crystal; symmetry; functional; result
tetragonal CaPtSi3; I4mm, tetragonal; DFT-r2SCAN; "plasma energy ħω_p along a 5.1 eV; ħω_p,c 4.3 eV"
rock-salt scandium bismuthide; Fm-3m, cubic; DFT-r2SCAN; "ħω_p 2.5 eV; RMS Fermi speed 0.65 ×10⁶ m/s; logarithmic moment ωln of the Eliashberg function 15 meV; λ-weighted rms phonon frequency √⟨ω²⟩ 19 meV; Eliashberg function moment 2∫ω α²F(ω) dω 35 meV²; phonon energy ħω where cumulative λ(ω) reaches λ/2 22 meV"
hexagonal Zr6CoAs2; P-62m, hexagonal; DFT-r2SCAN; "ħω_p 3.3 eV; RMS Fermi speed 0.33 ×10⁶ m/s; density of states at the Fermi level for both spins 0.73 per eV per atom; λe-ph 0.52; transport electron-phonon coupling constant 0.57; energy below which phonons contribute 50% of the transport coupling constant λtr 16 meV"
LaAl2Ge2; P-3m1; DFT-r2SCAN; "ħω_p 4.4 eV; RMS Fermi speed 0.69 ×10⁶ m/s; density of states at the Fermi level for both spins 0.35 per eV per atom; λe-ph 0.38; transport electron-phonon coupling constant 0.41; energy below which phonons contribute 50% of the transport coupling constant λtr 14 meV"
hexagonal BaPt3Cu2; P6/mmm, hexagonal; DFT-r2SCAN; "ħω_p 3.6 eV; RMS Fermi speed 0.54 ×10⁶ m/s; density of states at the Fermi level for both spins 0.31 per eV per atom; λe-ph 0.21; transport electron-phonon coupling constant 0.21; energy below which phonons contribute 50% of the transport coupling constant λtr 11 meV"
hexagonal HfPtAl; P-62m, hexagonal; PBEsol + spin-orbit coupling; "ħω_p 2.9 eV; RMS Fermi speed 0.32 ×10⁶ m/s; density of states at the Fermi level for both spins 0.54 per eV per atom; λe-ph 0.65; transport electron-phonon coupling constant 0.73; energy below which phonons contribute 50% of the transport coupling constant λtr 7.7 meV"
YB2C2; P4/mbm; DFT-r2SCAN; "plasma energy ħω_p along a 5.2 eV; ħω_p,c 5.2 eV"
CrB-type nickel monoboride; -; DFT-r2SCAN; "ħω_p 5.1 eV; RMS Fermi speed 0.55 ×10⁶ m/s; density of states at the Fermi level for both spins 0.26 per eV per atom; λe-ph 0.23; transport electron-phonon coupling constant 0.27; energy below which phonons contribute 50% of the transport coupling constant λtr 27 meV"
orthorhombic SrSn; Cmcm, orthorhombic; DFT-r2SCAN; "ħω_p 2.5 eV; RMS Fermi speed 0.50 ×10⁶ m/s; logarithmic moment ωln of the Eliashberg function 10 meV; λ-weighted rms phonon frequency √⟨ω²⟩ 12 meV; Eliashberg function moment 2∫ω α²F(ω) dω 37 meV²; phonon energy ħω where cumulative λ(ω) reaches λ/2 11 meV"
tetragonal Ir2NbAl; P4/mmm, tetragonal; DFT-r2SCAN; "ħω_p 6.8 eV; RMS Fermi speed 0.79 ×10⁶ m/s; density of states at the Fermi level for both spins 0.42 per eV per atom; λe-ph 0.55; transport electron-phonon coupling constant 0.49; energy below which phonons contribute 50% of the transport coupling constant λtr 14 meV"
orthorhombic YMnSi; Pnma, orthorhombic; DFT-PBEsol; "spin-resolved plasma frequency ωp (each spin) 1.3 eV; Fermi-level DOS for each spin direction 0.50 per eV per atom; spin-resolved e–ph coupling parameter, either spin 0.47; λtr (each spin) 0.50"
tetragonal Pt5InSi; P4/mmm, tetragonal; DFT-r2SCAN; "ħω_p 4.6 eV; RMS Fermi speed 0.54 ×10⁶ m/s; logarithmic moment ωln of the Eliashberg function 11 meV; λ-weighted rms phonon frequency √⟨ω²⟩ 15 meV; Eliashberg function moment 2∫ω α²F(ω) dω 66 meV²; phonon energy ħω where cumulative λ(ω) reaches λ/2 10 meV"